{"formula": "GaAl2B2Sb5", "sg": "#160", "case": "R3m order with 40% unlike pairs", "xc": "PBEsol", "density of states within about 0.4 eV of the Fermi level [states/eV per atom]": 0.077, "energy relative to the R3m order with 20% unlike pairs [meV/atom]": 5.214}
{"formula": "Al6W5Ru", "sg": "#71", "xc": "PBEsol", "density of states within about 0.4 eV of the Fermi level [states/eV per atom]": 0.696}